First-principles data

Calculations on Mo (Fm-3m, no. 225) with DFT-PBE yield a unit cell volume (4 atoms) of 64.31 Å³ and a volume per atom of 16.08 Å³.
With DFT-r2SCAN, we obtain for Yb7Au3 (P63mc) a unit-cell volume of 568.4 Å³ and a number of formula units Z of 2.
Calculations on Mg4Mn2As2Te3 (I-4m2, no. 119) with DFT-r2SCAN yield a unit cell volume of 617.3 Å³ and a number of atoms in the cell of 22.
With DFT-r2SCAN, we obtain for LuCl3 (P6_3/mmc, no. 194) a unit cell volume (Z = 4) of 567.0 Å³.
With MACE-MPA-0 (machine-learned potential), we obtain for GaAl3P2Bi2 (R3m) a unit cell volume (hexagonal axes) of 631.4 Å³, a number of formula units Z of 3 and a volume per atom of 26.31 Å³.
With DFT-PBEsol, we obtain for Y3Fe2Cd (P4/mmm) a volume of the conventional unit cell of 124.4 Å³ and a number of formula units Z of 1.
With DFT-PBEsol, we obtain for MgGa (C2/m, no. 12) a conventional cell volume of 151.2 Å³ and a number of formula units Z of 4.
Calculations on CuSi2P2 (I4_1/amd, no. 141) with DFT-r2SCAN yield a unit-cell volume (20 atoms) of 362.6 Å³.
Calculations on Cu2Ag2SO (Cmm2, no. 35) with MACE-MPA-0 (machine-learned potential) yield a unit cell volume (12 atoms) of 232.5 Å³.
Calculations on Ni7Cu3 (R-3m, no. 166) with DFT-r2SCAN yield a unit cell volume (hexagonal axes, 30 atoms) of 323.1 Å³.
Calculations on Ba2RhPdGa (P4/nmm, no. 129) with PET-MAD-S 1.6 (machine-learned potential) yield a unit cell volume (Z = 2) of 295.2 Å³ and a volume per atom of 29.52 Å³.
With DFT-PBEsol, we obtain for NbCr3Al2C2 (P3m1) a volume of the conventional unit cell of 93.66 Å³, a number of atoms in the cell of 8 and a volume per atom of 11.71 Å³.
Calculations on CaTiO3 (R-3) with DFT-PBEsol yield a cell volume (hexagonal axes) of 359.5 Å³, a number of atoms in the cell of 30 and a volume per atom of 11.98 Å³.
With DFT-r2SCAN, we obtain for ScCrO2F2 (I41md) a cell volume V of 272.4 Å³ and a number of formula units Z of 4.
Calculations on Ca5Ga2N4 (Cmce, no. 64) with DFT-r2SCAN yield a unit cell volume (44 atoms) of 767.4 Å³.
Calculations on α-CO (P2_13, no. 198) with r²SCAN+D3(BJ) yield a unit cell volume (Z = 4) of 158.9 Å³.